Computed values

Calculations on CoAsS (space group P213, cubic) with LDA yield a cell volume V of 162.8 Å³ and a number of atoms in the cell of 12.

With OFR2, we obtain for full-Heusler ZrCo2Ga a cell volume V of 214.2 Å³ and a number of formula units Z of 4.

With r2SCAN+U, we obtain for BaSrYWO6 (space group P2, monoclinic) a cell volume V (40 atoms) of 580.0 Å³ and a volume per atom of 14.50 Å³.

With r²SCAN, we obtain for CoSi (space group P21/c, monoclinic) a cell volume V (Z = 8) of 168.6 Å³.